monoclinic Ba3O2(PO4) (space group Cm) / DFT-r2SCAN / largest spin magnetic moment in an atom-centered sphere 0.48 μB / min E(other magnetic orders) − min E(altermagnetic orders) -2.0 meV per magnetic atom
orthorhombic SrSn2O3 (space group Pcca), O-site F (F_O) / the study of a defect in HSE06 (with r2SCAN+rVV10's lattice and size correction) / HSE06 defect acceptor level above the VBM 2.37 eV / HSE06-calculated depth ΔE of the deepest defect level from the closer of Ec and Ev 1.14 eV / F donor level below the conduction band minimum (HSE06) 1.14 eV
Li2SrGeS4 (space group I-42m), S 2p core level, reference: 2H-TaS2, in space group 194 / DFT-r2SCAN / EB measured from E_VBM 160.59 eV / core-level shift -0.22 eV / ΔBE (initial-state contribution) -1.18 eV / final-state screening contribution to the chemical shift 0.96 eV
triclinic C4H7NO6P2S2 (space group P-1) / r2SCAN+rVV10 / stiffness coefficient c11 66.6 GPa / stiffness coefficient c12 7.7 GPa / stiffness coefficient c13 14.6 GPa / stiffness coefficient c22 50.7 GPa / stiffness coefficient c23 27.4 GPa / stiffness coefficient c33 45.8 GPa
BaSc2F8 (space group C2/m) / DD-RSH-CAM with spin-orbit coupling / calculated bandgap 11.8 eV
tetragonal K2CdSnS4 (space group I-42m), under 6 GPa / DFT-r2SCAN / lowest optical phonon frequency at Γ (imaginary shown as negative) 72.70 cm-1 / mean clamped-ion dielectric constant 5.082 / static refractive index n(0) averaged over directions 2.254 / extraordinary minus ordinary refractive index 0.272
MnSbF2 (space group R-3m) / r2SCAN+U+rVV10 / size of the spin moment per manganese atom with spin-orbit interaction included 4.25 μB / total spin moment (SOC included) 4.98 μB per formula unit
Cu2ZrSSeTe (space group P-1), neutral Se-on-Cu antisite (next to 1 Cu, 2 S, 2 Se and 2 Zr), 24-atom cell / DFT (LDA) (remark: doubtful: the moment doesn't fit the electron count, so bands are partly filled on this k-mesh) / total magnetization of the cell 0.554 μB / largest local spin magnetic moment μ_spin 0.215 μB
alpha-strontium metagermanate, at T = 300 K / DFT-r2SCAN / phonon frequency at which cumulative κ_lat reaches 50% of the total 45 cm-1 / phonon frequency at which cumulative κ_lat reaches 90% of the total 121 cm-1
Mg2CoIrP2 (space group Ibam) / DFT-r2SCAN / intraband plasma frequency 2.37 eV / root-mean-square Fermi velocity 3.03 ×10⁵ m/s / resistivity–mean free path product (ρλ) 28.4 ×10⁻¹⁶ Ω m² / minimum plasma energy ħω_p 1.87 eV / maximum plasma energy ħω_p 2.64 eV / resistivity–mean free path product along the best axis 23.9 ×10⁻¹⁶ Ω m²
orthorhombic NaCuHfSe3 (space group Pnma) / DFT-r2SCAN / formation enthalpy -1.2 eV atom⁻¹
orthorhombic TiPdB (space group Cmcm) / DFT-r2SCAN / unscreened Drude ħω_p 4.91 eV / minimum principal-axis bare plasma energy ħω_p,min 2.10 eV / lowest plasmon energy ħω_pl 16.60 eV / percentage of solar radiation absorbed by an opaque slab 41 % / luminous transmittance of a 10 nm thick film 21 % / width of the energy range where the principal components of Re ε differ in sign 0.08 eV
tetragonal Ti2TaCu (space group I4/mmm) / DFT-PBEsol / mean density of states in a window of roughly ±0.2 eV centred on EF 0.879 states/eV per atom
monoclinic Cs2NaVO4 (space group P21/m), mobile electrons / HSE06 with spin–orbit coupling / peak relaxation-time-normalized power factor at 300 K 9.7 ×10¹⁰ W/(m K² s) / peak relaxation-time-normalized power factor at 600 K 13 ×10¹⁰ W/(m K² s) / peak relaxation-time-normalized power factor at 900 K 13 ×10¹⁰ W/(m K² s)
WNi (space group Cmcm) / DFT-PBEsol (remark: doubtful) / average Fermi velocity 3.719 10⁵ m/s
(001)-oriented orthorhombic C8H6Br2CdN4 surface (space group Cmcm), top layer Br, then CdC8N4H6, from the bulk band edges / DFT-HSE06 / surface ionization potential (IP) 7.6 eV